Simulation summary

PBE predicts that willemite-II Si3N4 (I-43d) has a unit cell volume (28 atoms) of 275.6 Å³.
LDA predicts that CdZnSe2 (P3m1) has a unit cell volume (4 atoms) of 99.19 Å³.
r2SCAN gives Ti6CoS2 (P-62m) a unit cell volume of 129.5 Å³ and a number of atoms in the cell of 9.
PET-OMAD-S (machine-learned potential) gives MoTaAs4 (P1) a unit cell volume of 102.7 Å³, a number of formula units Z of 1 and a volume per atom of 17.12 Å³.
SevenNet-l3i5 (machine-learned potential) predicts that PbFeRu2 (Fm-3m) has a unit cell volume of 248.1 Å³, a number of atoms in the cell of 16 and a volume per atom of 15.51 Å³.
PBE gives Zn2Cd2MgO5 (R3m) a unit cell volume (hexagonal axes) of 422.6 Å³, a number of formula units Z of 3 and a volume per atom of 14.09 Å³.
r2SCAN+rVV10 gives Ge4As2Te7 (R-3m) a unit cell volume (hexagonal axes, 39 atoms) of 1055 Å³.
MACE-MPA-0 (machine-learned potential) gives rock salt LiBr (Fm-3m) a unit cell volume of 168.9 Å³, a number of atoms in the cell of 8 and a volume per atom of 21.11 Å³.